First-principles data

formula & space group & functional & result \\
\hline
Ca3PCl3 & Pm-3m & DFT (PBEsol) & cell volume V 177.4 Å³; number of formula units Z 1; volume per atom 25.34 Å³ \\
Co$_2$GaGe & No. 225 & rev-vdW-DF2 & cell volume V (Z = 4) 192.2 Å³; volume per atom 12.01 Å³ \\
WNbS$_4$ & No. 187 & DFT (LDA) & cell volume V 105.6 Å³; number of atoms in the cell 6 \\
LuIr8 & I4/mmm & DFT (PBE) & cell volume V (18 atoms) 275.9 Å³ \\